Computed values

VHfMg2O6 (No. 1) by r²SCAN+U => switching barrier upper bound 87.2 meV/atom
orthorhombic gallium iron oxide by r²SCAN+U => switching barrier upper bound 116 meV/atom, polar well depth upper bound 107 meV/atom, ideal switching field upper bound 193 MV/cm, non-polar reference's energy above the crystal 107 meV/atom
PbB2O3F2 (No. 157) by r2SCAN meta-GGA => switching barrier upper bound 127 meV/atom, polar well depth upper bound 127 meV/atom, ideal switching field upper bound 39.3 MV/cm, non-polar reference's energy above the crystal 127 meV/atom
Eu2Si5N8 (Pmn21) by r2SCAN meta-GGA => switching barrier upper bound 287 meV/atom, ideal switching field upper bound 116 MV/cm, non-polar reference's energy above the crystal 287 meV/atom
Ag2SbBS4 (Pmn21) by r2SCAN meta-GGA => switching barrier upper bound 106 meV/atom, polar well depth upper bound 106 meV/atom, ideal switching field upper bound 28.6 MV/cm, non-polar reference's energy above the crystal 106 meV/atom